Compound; Symmetry; System; Theory; Electronic specific heat coefficient Cel/T [mJ/(mol K²)]
orthorhombic NiIrSn₈; C222; -; PBEsol+DMFT; 8.30
tetragonal Zn₄NiAu; P4/mmm; -; PBEsol+DMFT; 4.140
monoclinic Mo₃IrPt₂; P2/m; (001) slab, film thickness 13.3 Å; PBEsol+DMFT; 11.286
tetragonal Sc₃PdGa₂; P4/mmm; (101) slab, film thickness 12.6 Å; PBEsol+DMFT; 9.570
CaCo3CuB; P6/mmm; -1.5% biaxial strain in the (0001) plane; PBEsol+DMFT; 44.448
cubic TiCr₂; Fd-3m; -; PBEsol+DMFT; 4.590
hexagonal PtPd₃; P-6m2; -; PBEsol+DMFT; 25.220
hexagonal IrCo; P-6m2; (11-20) slab, film thickness 5.3 Å; PBEsol+DMFT; 44.64
β-NiZn; Pm-3m; -; PBEsol+DMFT; 3.410
rhombohedral Fe₃Co₄; R3; -; PBEsol+DMFT; 111.09
monoclinic Mn₂W₅; C2/m; constrained to the V₂W₅ lattice; PBEsol+DMFT; 46.732
rhombohedral CoPt₂Al₄; R-3m; -; PBEsol+DMFT; 2.828
monoclinic NiCu₃Al₂; C2/m; -; PBEsol+DMFT; 10.008
tetragonal Nb₂RuSi₂; P4/mbm; (100) slab, film thickness 6.1 Å; PBEsol+DMFT; 10.580
monoclinic Cs₂NiRhS₄; P2/c; -2% uniaxial deformation along [010]; PBEsol+DMFT; 30.688
orthorhombic Co₂PtNi; Pmma; P = 2 GPa; PBEsol+DMFT; 64.68
orthorhombic La₂Co₄Sb₃As; Amm2; -; PBEsol+DMFT; 83.81
trigonal TiSn₂Se₆; P-31m; constrained to the TiSn₂S₆ lattice; PBEsol+DMFT; 3.204
tetragonal Ti₂Pt₂In; P4/mbm; -; PBEsol+DMFT; 10.965
tetragonal Mg₃VRh₄; P4/mmm; -; PBEsol+DMFT; 17.080
rhombohedral Mg₂ScNi₉; R-3m; (0001)-plane biaxial strain: +1%; PBEsol+DMFT; 63.54
TiZnAl; P63/mmc; -; PBEsol+DMFT; 4.065
trigonal ReNb₂S₃Se₃; P3m1; -; PBEsol+DMFT; 23.517
tetragonal ScCu₂Co; P4/mmm; -; PBEsol+DMFT; 1.856